Compound, Space group, Theory, Result
YFe2B2, I4/mmm, PBEsol, unit cell volume 118.5 Å³; number of atoms in the cell 10
TiV2Ga3, Cmmm, r2SCAN, unit cell volume (Z = 2) 171.1 Å³; volume per atom 14.26 Å³
Na2PbCl4, Cmmm, r2SCAN, unit cell volume 382.7 Å³; number of atoms in the cell 14
lanthanum scandium oxide, R3c, r2SCAN, "unit cell volume (hexagonal axes, Z = 6) 400.2 Å³"